Calculated properties

HSE06 + SOC predicts that electrons as charge carriers in orthorhombic BiInO3 (Pcca) has a Seebeck coefficient at 300 K (doping 1e+18 per cm³) of -358 μV/K, a Seebeck coefficient at 300 K (doping 1e+19 per cm³) of -172 μV/K and a Seebeck coefficient at 300 K (doping 1e+20 per cm³) of -50 μV/K.

r2SCAN + SOC predicts that holes in tetragonal Hf2TiPt4Sb4 (I-42m) (remark: The undoped crystal's own electrons and holes change the coefficient by 10 μV/K or more up to 10¹⁸ per cm³ at 900 K, and the second set's often at heavier doping and lower temperature too. Those values hang on the gap, and on giving electrons and holes the same relaxation time. HSE06 gives these bands a gap of 1.19 eV) has a Seebeck coefficient at 300 K (doping 1e+18 per cm³) of 568 μV/K, a Seebeck coefficient at 300 K (doping 1e+19 per cm³) of 370 μV/K, a Seebeck coefficient at 300 K (doping 1e+20 per cm³) of 181 μV/K and a Seebeck coefficient at 300 K (doping 1e+21 per cm³) of 53 μV/K.

HSE06 + SOC gives holes in triclinic SrAg2GeSeS3 (P1) a Seebeck coefficient at 300 K (doping 1e+18 per cm³) of 386 μV/K, a Seebeck coefficient at 300 K (doping 1e+19 per cm³) of 197 μV/K and a Seebeck coefficient at 300 K (doping 1e+20 per cm³) of 62 μV/K.

r2SCAN + SOC predicts that electrons in CaAgSeF (P4/nmm) has a Seebeck coefficient at 300 K (doping 1e+18 per cm³) of -343 μV/K, a Seebeck coefficient at 300 K (doping 1e+19 per cm³) of -161 μV/K and a Seebeck coefficient at 300 K (doping 1e+20 per cm³) of -47 μV/K.

HSE06 + SOC predicts that electrons as charge carriers in monoclinic ordered AgInSe0.5S1.5 (C2) has a Seebeck coefficient at 300 K (doping 1e+18 per cm³) of -253 μV/K, a Seebeck coefficient at 300 K (doping 1e+19 per cm³) of -94 μV/K and a Seebeck coefficient at 300 K (doping 1e+20 per cm³) of -26 μV/K.

r2SCAN + SOC predicts that electrons as charge carriers in orthorhombic PNF2 (Cmc2_1) has a Seebeck coefficient at 300 K (doping 1e+18 per cm³) of -423 μV/K, a Seebeck coefficient at 300 K (doping 1e+19 per cm³) of -231 μV/K, a Seebeck coefficient at 300 K (doping 1e+20 per cm³) of -83 μV/K and a Seebeck coefficient at 300 K (doping 1e+21 per cm³) of -78 μV/K.

HSE06 + SOC gives electrons in BaCu2O4 (I41/a) (remark: The electrons are so heavy that they may hop rather than move in bands, which the calculation assumes) a Seebeck coefficient at 300 K (doping 1e+18 per cm³) of -819 μV/K, a Seebeck coefficient at 300 K (doping 1e+19 per cm³) of -621 μV/K, a Seebeck coefficient at 300 K (doping 1e+20 per cm³) of -422 μV/K and a Seebeck coefficient at 300 K (doping 1e+21 per cm³) of -224 μV/K.

r2SCAN + SOC predicts that holes in famatinite Cu3SbS4 (I-42m) (remark: The undoped crystal's own electrons and holes change the coefficient by 10 μV/K or more up to 10²¹ per cm³ at 300 K, up to 10²¹ at 600 K and up to 10²¹ at 900 K, and the second set's often at heavier doping and lower temperature too. Those values hang on the overlap, and on giving electrons and holes the same relaxation time. r2SCAN can close a real gap. HSE06 gives these bands a gap of 0.43 eV) has a Seebeck coefficient at 300 K (doping 1e+18 per cm³) of 32 μV/K, a Seebeck coefficient at 300 K (doping 1e+19 per cm³) of 32 μV/K, a Seebeck coefficient at 300 K (doping 1e+20 per cm³) of 40 μV/K and a Seebeck coefficient at 300 K (doping 1e+21 per cm³) of 48 μV/K.